First-principles data

Formula  Symmetry  Theory  Result
RuMn<sub>4</sub>Nb<sub>5</sub>  P4/mmm  MACE-MPA-0 (machine-learned potential)  unit cell volume 147.7 Å³; number of atoms in the cell 10
B<sub>4</sub>CO<sub>4</sub>  I-4  r2SCAN+D4  unit cell volume 119.2 Å³; number of atoms in the cell 18
CdCuAgSiS<sub>4</sub>  I-4  r²SCAN  volume of the unit cell (16 atoms) 329.1 Å³; volume per atom 20.57 Å³
monoclinic Cr<sub>3</sub>Te<sub>4</sub>  -  r2SCAN+rVV10  unit cell volume 343.8 Å³; number of atoms in the cell 14